First-principles data

orthorhombic intermetallic Rh<sub>3</sub>Ga [Pmmn] by DFT-r2SCAN → real part of the relative permittivity at 633 nm -10, imaginary part of the dielectric constant at a wavelength of 633 nm 32
orthorhombic intermetallic V<sub>3</sub>FeRh<sub>4</sub> [Pmc2<sub>1</sub>] by DFT-r2SCAN → ⟨V<sub>Bader</sub>⟩(V) 9.5 Å³, ⟨V<sub>Bader</sub>⟩(Fe) 10.6 Å³, ⟨V<sub>Bader</sub>⟩(Rh) 17.0 Å³
CaYMg2Au4 [R-3m] by DFT-r2SCAN → mean Bader charge on calcium atoms 1.39 e, mean Bader charge on yttrium atoms 1.78 e, mean Bader charge on magnesium atoms 1.55 e, mean Bader charge on gold atoms -1.57 e
ordered MoS₀.₅Se₀.₅Te [P3m1, No. 156] by rVV10 → minimum optical phonon frequency ω<sub>min</sub> at the Γ point (imaginary modes negative) 24.96 cm⁻¹
CuCoPu2O8 [Cmmm] by r2SCAN+U (remark: One compound that might be among its lowest competing phases, Cu5Co19O32 (structure by analogy, space group R3m, with 56 atoms in its primitive cell), went uncalculated, so the energy above the hull may be too low) → energy above the hull (EAH) 59 meV/atom
Nd2Si2O7 [P21/c] by DFT-r2SCAN (remark: 4f levels left out) → energy above the hull (EAH) 0.0 meV/atom, density 5.55 g/cm3; vs experiment: density 5.01 g/cm³ (type G (pseudo-orthorhombic, P21/n), powder, 293 K, pycnometer)
Dy2CdGe2 [P4/mbm] by DFT-r2SCAN → number of electrons in occupied 4p states per Ge atom 3.1, mean energy of the filled germanium 4p states measured from the Fermi level -2.88 eV
hexagonal intermetallic Sc<sub>3</sub>Pd<sub>2</sub>In<sub>3</sub> [P-62m] by DFT-r2SCAN → mean Bader charge on scandium atoms 1.55 e, mean Bader charge on palladium atoms -1.52 e, mean Bader charge on indium atoms -0.53 e
Sn<sub>3</sub>Hf electrode on a-Al<sub>2</sub>O<sub>3</sub> by r2SCAN with HSE06 band edges (remark: a learned potential made the glass; doubtful) → E<sub>F</sub> − E<sub>v</sub> at the interface 4.082 eV
tetragonal intermetallic BaPdAuSn<sub>2</sub> [P4/nmm] by DFT-r2SCAN → absolute value of the nuclear quadrupole coupling constant of palladium 87.9 MHz, highest ν<sub>NQR</sub>(Pd) 26.4 MHz
Sm2CoGe2 [C2/m] by DFT-r2SCAN → G 53.7 GPa, Young's modulus (Y) 132 GPa, negative ratio of transverse to axial strain 0.23, density 8.00 g/cm3, bulk modulus under hydrostatic loading 81.6 GPa, universal elastic anisotropy (A<sub>U</sub>) 0.30
Ba2PrPaO6 [P21/c] by r2SCAN shifted to the HSE06 gap → long-wavelength index of refraction 1.93, high-frequency dielectric constant 3.74, optical constant n at 589 nm 1.96, Δn(λ → ∞) 0.017, birefringence at 589 nm 0.019, Abbe number 43
InAlF6 [C2/m] by r2SCAN+rVV10 → mean Bader charge on indium atoms 2.25 e, mean Bader charge on aluminum atoms 2.64 e, mean Bader charge on fluorine atoms -0.81 e
TiAlN<sub>2</sub> (001) [P4/mmm] [rock salt (100)]/BeS (110) [F-43m] junction by r2SCAN+rVV10 (remark: this method failed a lab check: work of separation) → ideal work of separation 0.814 J m⁻²
monoclinic sodium bismuth magnesium oxide Na<sub>3</sub>BiMg<sub>2</sub>O<sub>6</sub> [C2/m] by DFT-r2SCAN → principal component of the electric field gradient at the bismuth site 8.89 ×10²¹ V/m², electric field gradient asymmetry η at the bismuth nucleus 0.14, absolute value of the nuclear quadrupole coupling constant of bismuth 90.7 MHz, highest ν<sub>NQR</sub>(Bi) 15.1 MHz, principal component of the electric field gradient at the magnesium site 0.65 ×10²¹ V/m², electric field gradient asymmetry η at the magnesium nucleus 0.06
tetragonal ordered Mg<sub>0.6</sub>Zn<sub>0.4</sub>Se [I-4m2] by r2SCAN+D3(BJ) → static ε<sub>r</sub> 7.6